formula, symmetry, functional, unit-cell volume (Z = 1) [Å³], volume per atom [Å³]
monoclinic GdLa₃O₆, Pm, r²SCAN, 158.8, 15.88